Compound & Symmetry & Method & Remark & Heat of formation [eV per atom] & expt. \\
\hline
Fe1 Si2 & No. 136 & SevenNet-0 (machine-learned potential) & - & -0.1 & Fe1 Si2 (Cmce): formation enthalpy = -81.2 kJ/mol (298 K) \\
Al1 Ba1 Bi1 Se4 & No. 11 & r2SCAN+rVV10 & - & -1.2 & - \\
HgSO4·3H2O & Cc & r2SCAN+rVV10 & - & -1.1 & - \\
Mn1 Ti3 & No. 71 & AM05 & doubtful: it includes the strain energy of another functional's geometry & -0.2 & - \\
Pt7Ge4 & Imm2 & BEEF-vdW & doubtful: it includes the strain energy of another functional's geometry & -0.2 & - \\
ω-phase FeCu$_2$Al$_7$ & - & r2SCAN meta-GGA & - & -0.2 & - \\
Hf1 Nb3 O6 & No. 148 & r2SCAN meta-GGA & - & -3.0 & - \\
Cd1 Hg1 Mg2 S4 & No. 121 & r2SCAN meta-GGA & - & -1.1 & - \\
MgTiVO4 & Imma & r2SCAN+U & - & -2.9 & - \\
Ba3 S1 Te2 & No. 139 & PBEsol+D3(BJ) & - & -1.9 & - \\
GaTaO4 & P1 & SevenNet-l3i5 (machine-learned potential) & - & -2.4 & - \\
anti-bixbyite Be$_3$P$_2$ & - & HSE06 hybrid DFT & - & -0.3 & - \\
Ag2 Ca1 La1 O4 & No. 123 & DFT (PBEsol) & - & -1.7 & - \\
Np1 O6 Pa1 Rb1 & No. 74 & r2SCAN meta-GGA & - & -3.2 & - \\
Co3InAl2 & P4/mmm & r2SCAN-L & - & -0.3 & - \\
La3MgIn12 & P4/mmm & r2SCAN meta-GGA & - & -0.5 & - \\
Ba1 Ga1 Pd2 & No. 59 & r2SCAN meta-GGA & - & -0.7 & - \\
Al1 Mg2 Na1 Se4 & No. 121 & PET-OMat-S (machine-learned potential) & - & -1.1 & - \\
La1 P1 Pt3 & No. 129 & r2SCAN meta-GGA & - & -1.1 & - \\
SrLa2Ga2O7 & I4/mmm & r2SCAN meta-GGA & - & -3.0 & - \\
O6 Rh1 Sb1 Sn1 & No. 102 & r2SCAN meta-GGA & - & -1.5 & - \\
Ge3 Li1 Sb1 Te5 & No. 160 & r2SCAN+rVV10 & - & -0.2 & - \\
SrSnS2 & Pmn21 & r2SCAN+rVV10 & - & -1.4 & - \\
Mg3ZnGa & P1 & r2SCAN meta-GGA & - & 0.0 & - \\